## RbLiO in P4/nmm
GGA-PBEsol results
remark: doubtful
m_e*: 0.40 m0

## wurtzite MgSe in No. 186
GGA-PBE results
m_e*: 0.20 m0

## YZrTaO6 in Cc
r²SCAN results
m_e*: 1.73 m0

## Li₃PbI₅ in No. 8
r2SCAN+rVV10 results
m_e*: 0.27 m0

## ScInN₂ in No. 123, under 6 GPa
LDA results
remark: doubtful
m_e*: 0.30 m0

## NiWO₄ in No. 13, uniaxially strained by -2.4% along [100]
GGA-PBE results
m_e*: 0.90 m0

## YScAlN₃ in No. 156
PW91 results
m_e*: 0.29 m0

## B3 BeS, under 3 GPa
PBE+D4 results
m_e*: 0.36 m0

## MnGeP2 in I-42d
r²SCAN results
m_e*: 0.75 m0

## NaScSe2 in R-3m
rSCAN results
m_e*: 0.65 m0

## CuSi₂P₃ in No. 9
r²SCAN results
m_e*: 0.38 m0

## rorisite (CaFCl), (001) in-plane biaxial strain of -1.5%
GGA-PBEsol results
m_e*: 0.63 m0

## ScPb₂TaO₆ in No. 38
TPSS results
m_e*: 0.78 m0

## CdSnTeO₆ in No. 149
r²SCAN results
m_e*: 0.28 m0

## GaAlP2 in R3m, +3% uniaxial strain along [1-100]
GGA-PBE results
remark: doubtful
m_e*: 0.14 m0

## ScAgSe₂ in No. 164, (0001) in-plane biaxial strain of +1.5%
AM05 results
m_e*: 0.51 m0